Calculated properties

trigonal WVS3Se (P3m1) by rVV10 (remark: another spin order may be lower) -> magnetic moment per formula unit 0.85 μB
orthorhombic ZrVSi (Pnma) by DFT-r2SCAN -> net moment 0.00 μB/formula unit
Ti3Cu2Al3 (P3m1) by DFT (LDA) -> total magnetic moment per formula unit 0.00 μB
CrIr3 (P2/m) by r²SCAN+rVV10 (remark: not the ground state) -> net magnetic moment per f.u. 0.00 Bohr magnetons
TiV4MnRu2 (P4/mmm) by DFT-r2SCAN (remark: the magnetic order is undecided) -> total magnetization 0.00 μB per formula unit
Gd2Mn2Ni5Cu3 (P2/m) by DFT-r2SCAN -> net moment 5.78 μB/formula unit
rhombohedral HoCsSe2 (R-3m) by DFT-PBEsol (remark: another spin order may be lower) -> magnetic moment 4.0 μB per formula unit
orthorhombic RbV(HPO3)2 (Cmc21) by r²SCAN+U -> total spin moment per formula unit 2.00 μB
cubic Hf6Tl2O (Fm-3m) by DFT-r2SCAN -> net moment 0.00 μB/formula unit
tetragonal Cu2MgSiTe4 (I-4) by DFT-HSE06 -> magnetic moment 0.00 μB per formula unit
monoclinic Ni5Zn3Ga2 (C2/m) by DFT-r2SCAN -> net moment 0.00 μB/formula unit
orthorhombic Sr3Ag2O5 (Immm) by DFT-HSE06 -> total magnetic moment 0.00 μB per formula unit
tetragonal Fe3Pt2Pd (P4/mmm) by rev-vdW-DF2 (remark: another spin order may be lower) -> magnetic moment per formula unit 9.59 μB
Sm3Y2Pt2Bi (I-42m) by DFT-r2SCAN (remark: 4f moments left out) -> net magnetic moment per f.u. 0.00 Bohr magnetons
L10 FePt (P4/mmm) by DFT (LDA) -> magnetic moment 3.20 μB/formula unit
orthorhombic Na2CdO2 (Pnma) by DFT-r2SCAN -> total magnetic moment 0.00 μB per formula unit
monoclinic SbO2F (C2/c) by r²SCAN+D4 -> net moment per formula unit 0.00 μB
lacunar spinel AlV4S8 (F-43m) by AM05 -> magnetic moment 0.42 μB/formula unit
orthorhombic ThRe2SiC (Cmcm) by DFT-r2SCAN -> total magnetic moment per formula unit 0.00 μB
cubic K2NaUI6 (Fm-3m) by DFT-PBEsol (remark: another spin order may be lower) -> net magnetic moment 3.0 μB per formula unit
monoclinic FeSiB (C2/m) by DFT-r2SCAN -> magnetic moment 0.00 μB/formula unit
TiOF (P2/m) by r²SCAN+U -> net moment per formula unit 0.00 μB
orthorhombic Ni8Ga2Al (Immm) by DFT-r2SCAN -> total magnetic moment 2.03 μB per formula unit
hexagonal CrAl5 (P-62m) by DFT-HSE06 (remark: another spin order may be lower) -> total spin moment per formula unit 2.79 μB
Ca5CrNi2O8 (P4/mmm) by HSEsol (remark: another spin order may be lower) -> total spin moment 6.49 μB/formula unit
orthorhombic BaCaSn (Pnma) by r²SCANh -> magnetic moment 0.00 μB/formula unit
hexagonal ZrMoGeC (P-6m2) by DFT-PBEsol -> magnetic moment 0.00 μB/formula unit
La2FeSn (R3m) by PBEsol+SOC (remark: not the ground state) -> net magnetic moment 1.46 μB/formula unit
CrSnS4 (Cmmm) by DFT-PBE (remark: another spin order may be lower) -> total magnetic moment 2.11 μB per formula unit
trigonal RbSrBiO3 (P3) by DFT-r2SCAN -> magnetic moment per formula unit 0.00 μB
cubic KSrP (F-43m) by DFT-r2SCAN -> total magnetic moment 0.00 μB/formula unit
trigonal Pd2PtTl3 (P-3m1) by DFT-r2SCAN -> total spin moment 0.00 μB per formula unit